{"formula": "TbCrB4", "sg": "Pbam", "xc": "DFT (r2SCAN)", "volume of the unit cell [Å³]": 237.6, "number of formula units Z": 4}
{"formula": "MgZnO2", "sg": "P4/nmm, #129", "xc": "DFT (PBEsol)", "volume of the unit cell [Å³]": 76.32, "number of formula units Z": 2}
{"formula": "In5P2AsBi2", "sg": "Cm", "xc": "PET-OMAD-S (machine-learned potential)", "volume of the unit cell (Z = 2) [Å³]": 606.7, "volume per atom [Å³]": 30.34}
{"formula": "cubic CaF2", "xc": "vdW-DF-cx", "volume of the unit cell (12 atoms) [Å³]": 163.0}
{"formula": "ZrTe", "sg": "F-43m, #216", "xc": "MACE-MPA-0 (machine-learned potential)", "volume of the unit cell (8 atoms) [Å³]": 283.6}
{"formula": "K2PdAs2", "sg": "Cmcm, #63", "xc": "r2SCAN+rVV10", "volume of the unit cell [Å³]": 547.0, "number of formula units Z": 4}
{"formula": "SrNiCu2", "sg": "R-3m, #166", "xc": "MACE-MPA-0 (machine-learned potential)", "volume of the unit cell (hexagonal axes, 12 atoms) [Å³]": 238.2}
{"formula": "Ba2Pd2Sb", "sg": "C2/c, #15", "xc": "r2SCAN+rVV10", "volume of the unit cell [Å³]": 542.0, "number of atoms in the cell": 20}
{"formula": "MoPd3Cu2H", "sg": "P4/mmm, #123", "xc": "DFT (r2SCAN)", "volume of the unit cell (Z = 1) [Å³]": 85.05, "volume per atom [Å³]": 12.15}
{"formula": "Rh2CuSi", "sg": "P4/mmm", "xc": "DFT (r2SCAN)", "volume of the unit cell (4 atoms) [Å³]": 50.40}
{"formula": "Rh2Al5", "sg": "P6_3/mmc, #194", "xc": "PET-MAD-S 1.6 (machine-learned potential)", "volume of the unit cell (28 atoms) [Å³]": 423.7}
{"formula": "BiAsO4", "sg": "Cmmm, #65", "xc": "MACE-MPA-0 (machine-learned potential)", "volume of the unit cell (12 atoms) [Å³]": 159.4}